monoclinic KTl2ReF8 (space group P2/m); r²SCAN; computed direct band gap: 0.51 eV; computed band gap including spin-orbit coupling: 0.55 eV
rhombohedral BaAcSbTe (space group R3m); HSE06; computed direct band gap: 1.35 eV; computed band gap including spin-orbit coupling: 0.79 eV; computed SOC-corrected minimum direct gap: 1.17 eV
trigonal CsAgIn2Br8 (space group P-3); HSE06; computed direct band gap: 3.21 eV; computed band gap including spin-orbit coupling: 3.15 eV
tetragonal SrLa2Ga2O7 (space group I4/mmm); r²SCAN; computed direct band gap: 3.87 eV